DFT results

| Formula | Space group | System | Theory | Remark | Result |
|---|---|---|---|---|---|
| ZrPt2Zn | Fm-3m | - | r²SCAN, for the best-conducting or the mean polarisation | above a zero of ε1 at 2.18 eV that is too damped to count | lowest plasmon energy for the most conductive or the average polarisation 13.38 eV |
| BaB₂C₅ | C2 | - | DFT-r2SCAN | - | energy relative to competing phases 16 meV per atom; cohesion energy 6.82 eV/atom |
| orthorhombic AgF₂ | - | ultrathin sheet, 4 layers | r²SCAN+D3(BJ) | - | cleaving energy 0.70 J m-2 |
| ZnTe:Cu,Cl ([Cu] = 10^15.87 cm⁻³, [Cl] = 10^16 cm⁻³) grown at 475 °C with anion share 0.45 | - | - | r²SCAN | - | log₁₀ of the hole density in cm⁻³ 16.47; acceptor energy level 0.0873 eV; log₁₀ solid solubility (cm⁻³) 18.76; chemical potential excess over saturation 0.253 eV |
| TlNi2Se2 | I4/mmm | double counting: fixed, kelvin: 600 | PBEsol+DMFT at 600 K with a fixed double counting | - | smaller of the magnetic-ion shares of the valence and conduction band edge states in DMFT, taken as 0 when no gap exists or a wide band sets it 0.0 % |
| In₂BAs₂Sb | I4̄m2 | - | DFT-PBEsol | - | lowest ω_opt(Γ) (< 0 if imaginary) 32.00 cm⁻¹ |
| NaAgAs | Cmcm | - | DFT-r2SCAN | - | volumetric mass density 5.29 g cm⁻³; cohesion energy 2.48 eV/atom; D(EF) 0.495 per eV per atom |
| CuIr | P4/mmm | - | vdW-DF-cx | - | heat of formation 0.28 eV/atom |
| CuAu-ordered Ga2AsP | P-4m2 | - | GFN1-xTB (tight binding) | - | mean atomic volume 23.2 Å³/atom |
| YRu₃Si₂ | P6/mmm | - | DFT-r2SCAN | - | volumetric mass density 7.77 g cm⁻³; energy relative to competing phases 113 meV per atom; cohesion energy 6.09 eV/atom; D(EF) 0.59 per eV per atom |
| Zn₅S₃Se₂ | R3m | at 3 GPa | DFT-PBEsol | - | lowest ω_opt(Γ) (< 0 if imaginary) 38.50 cm⁻¹; one-third of the trace of the high-frequency dielectric tensor 6.538 |
| NaAlBrCl₃ | Cm | - | r²SCAN+rVV10 | - | ε(0) 6.9 |
| YPbS₂ | P4/mmm | - | DFT (LDA) | - | average DOS within approximately ±0.4 eV of the Fermi level 0.426 states/eV per atom; mixing energy relative to YS and PbS in the Fm3̄m structure 145.2 meV per atom |
| Ag₂ICl | R32 | - | DFT-r2SCAN | - | mean atomic volume 38.6 Å³/atom |
| AlB2-type ZrB₂ | - | +1% biaxial strain in the (10-10) plane, other dimensions held | MACE-MPA-0 (machine-learned potential) | - | total energy per atom referenced to zero strain 4.179 meV per atom; direction-averaged in-plane stress σip (positive for tension) 6.355 GPa |
| Li₃CdZn₂Sb₃ | Imm2 | - | DFT-r2SCAN | - | volumetric mass density 5.18 g cm⁻³; energy relative to competing phases 9 meV per atom; cohesion energy 2.27 eV/atom |
| Rb₂FeAuF₆ | C2/m | - | r²SCAN+U | - | volumetric mass density 5.14 g cm⁻³ |
| TaMoN₂ | P6̄m2 | - | DFT-PBEsol | doubtful | electron-phonon resistivity at 300 K 33.8 μΩ-cm |
| rutile RhO₂ | - | -1.5% biaxial strain in the (110) plane | DFT-r2SCAN | - | average DOS within approximately ±0.2 eV of the Fermi level 0.584 states/eV per atom; polarization-averaged intraband plasma energy 3.704 eV; orientationally averaged ρλ figure of merit 11.24 10⁻¹⁶ Ω m²; total energy per atom referenced to zero strain 9.705 meV per atom; direction-averaged in-plane stress σip (positive for tension) -10.39 GPa |
| α-LiGaO2 | R-3m | - | DFT-r2SCAN | the crystal is unstable | ΔE for Li₂O(s) release 0.79 eV per formula unit |
| CaNiN | P4/mmm | - | DFT-PBEsol | - | volumetric mass density 4.30 g cm⁻³; D(EF) 0.47 per eV per atom |
| ReAl₄ | Im3̄m | - | PBEsol with the coupling to phonons | - | Sommerfeld coefficient 9.93 mJ/(mol K²) |
| NaCl-type BaO | - | - | WC | - | directional harmonic mean hole mass ⟨1/mh*⟩⁻¹ 1.001 m_e |
| Mn2NiSb2 | P-6m2 | - | DFT-r2SCAN | - | volumetric mass density 7.54 g cm⁻³; energy relative to competing phases 140 meV per atom; cohesion energy 3.42 eV/atom; D(EF) 0.39 per eV per atom |